* Rh4SnSb (Cmcm, #63): r2SCAN meta-GGA formation energy relative to the convex hull 36 meV/atom, E_coh per atom 4.94 eV/atom, DOS at the Fermi level 0.70 per eV per atom, bare Sommerfeld coefficient 9.96 mJ/(mol K²), crystallographic density Dx 11.33 g/cm3, heat of formation with spin-orbit effects included -0.336 eV/atom
* TiCo4Al5 (P4/mmm): r2SCAN meta-GGA formation energy relative to the convex hull 24 meV/atom, E_coh per atom 4.66 eV/atom, DOS at the Fermi level 0.43 per eV per atom, bare Sommerfeld coefficient 10.2 mJ/(mol K²), crystallographic density Dx 5.66 g/cm3
* V2MoFe (P4/mmm, #123): r2SCAN meta-GGA formation energy relative to the convex hull 45 meV/atom, E_coh per atom 4.99 eV/atom, DOS at the Fermi level 0.62 per eV per atom, bare Sommerfeld coefficient 5.80 mJ/(mol K²), crystallographic density Dx 7.78 g/cm3
* ReIr3 (P63/mmc, #194): r2SCAN meta-GGA formation energy relative to the convex hull 53 meV/atom, E_coh per atom 7.37 eV/atom, DOS at the Fermi level 0.85 per eV per atom, bare Sommerfeld coefficient 8.00 mJ/(mol K²), crystallographic density Dx 22.22 g/cm3, heat of formation with spin-orbit effects included -0.132 eV/atom
* MnFe2CuN (P4/mmm, #123): r2SCAN meta-GGA formation energy relative to the convex hull 124 meV/atom, E_coh per atom 4.36 eV/atom, DOS at the Fermi level 0.38 per eV per atom, bare Sommerfeld coefficient 4.45 mJ/(mol K²), crystallographic density Dx 7.20 g/cm3
* La4IrGe2 (C2/m, #12): r2SCAN meta-GGA formation energy relative to the convex hull 66 meV/atom, E_coh per atom 5.21 eV/atom, DOS at the Fermi level 0.85 per eV per atom, bare Sommerfeld coefficient 14.00 mJ/(mol K²), crystallographic density Dx 7.52 g/cm3, heat of formation with spin-orbit effects included -0.829 eV/atom
* LaMg6Si2 (P4/mmm, #123): r2SCAN meta-GGA formation energy relative to the convex hull 16 meV/atom, E_coh per atom 2.89 eV/atom, DOS at the Fermi level 0.27 per eV per atom, bare Sommerfeld coefficient 5.67 mJ/(mol K²), crystallographic density Dx 2.86 g/cm3
* LaAu3Al2 (Cmcm, #63): r2SCAN meta-GGA formation energy relative to the convex hull 16 meV/atom, E_coh per atom 4.32 eV/atom, DOS at the Fermi level 0.43 per eV per atom, bare Sommerfeld coefficient 6.06 mJ/(mol K²), crystallographic density Dx 10.6 g/cm3, heat of formation with spin-orbit effects included -0.786 eV/atom
* Zr5NbFe4 (P4/mmm, #123): r2SCAN meta-GGA formation energy relative to the convex hull 127 meV/atom, E_coh per atom 5.35 eV/atom, DOS at the Fermi level 0.64 per eV per atom, bare Sommerfeld coefficient 15.2 mJ/(mol K²), crystallographic density Dx 7.50 g/cm3
* Zr3C2 (C2/m, #12): r2SCAN meta-GGA formation energy relative to the convex hull 0.0 meV/atom, E_coh per atom 7.34 eV/atom, DOS at the Fermi level 0.38 per eV per atom, bare Sommerfeld coefficient 4.45 mJ/(mol K²), crystallographic density Dx 6.28 g/cm3
* Mg2CuGa6 (C2/m, #12): r2SCAN meta-GGA formation energy relative to the convex hull 81 meV/atom, E_coh per atom 2.76 eV/atom, DOS at the Fermi level 0.33 per eV per atom, bare Sommerfeld coefficient 6.93 mJ/(mol K²), crystallographic density Dx 5.64 g/cm3
* Mg4IrSn (P-1, #2): r2SCAN meta-GGA formation energy relative to the convex hull 92 meV/atom, E_coh per atom 3.12 eV/atom, DOS at the Fermi level 0.34 per eV per atom, bare Sommerfeld coefficient 4.80 mJ/(mol K²), crystallographic density Dx 5.14 g/cm3, heat of formation with spin-orbit effects included -0.251 eV/atom
* Rb2CuFeSe4 (Fddd, #70): r2SCAN+rVV10 formation energy relative to the convex hull 71 meV/atom, E_coh per atom 3.44 eV/atom, DOS at the Fermi level 0.23 per eV per atom, bare Sommerfeld coefficient 4.40 mJ/(mol K²), crystallographic density Dx 4.59 g/cm3
* HoPtGe (Pnma, #62): r2SCAN meta-GGA (remark: 4f levels left out) formation energy relative to the convex hull 6 meV/atom, DOS at the Fermi level 0.38 per eV per atom, bare Sommerfeld coefficient 2.73 mJ/(mol K²), crystallographic density Dx 12.57 g/cm3, heat of formation with spin-orbit effects included -1.227 eV/atom
* Sc3CoIn2 (P4/mmm, #123): r2SCAN meta-GGA formation energy relative to the convex hull 1 meV/atom, E_coh per atom 4.10 eV/atom, DOS at the Fermi level 0.46 per eV per atom, bare Sommerfeld coefficient 6.48 mJ/(mol K²), crystallographic density Dx 5.81 g/cm3
* ZrTaNb (I4mm): r2SCAN meta-GGA formation energy relative to the convex hull 86 meV/atom, E_coh per atom 6.61 eV/atom, DOS at the Fermi level 1.25 per eV per atom, bare Sommerfeld coefficient 8.85 mJ/(mol K²), crystallographic density Dx 10.24 g/cm3, heat of formation with spin-orbit effects included 0.081 eV/atom